Computed values

[DFT (r2SCAN)] B2 LuMg: unit cell volume = 51.38 Å³, number of atoms in the cell = 2, volume per atom = 25.69 Å³
[r2SCAN+rVV10] Nb2SiTe4 [P-1]: volume of the unit cell = 361.9 Å³, number of atoms in the cell = 14
[r2SCAN+D4] LiRhP2O7 [P2_1]: unit cell volume = 253.0 Å³, number of formula units Z = 2
[DFT (r2SCAN)] NiSn [P6/mmm]: cell volume = 102.3 Å³, number of formula units Z = 3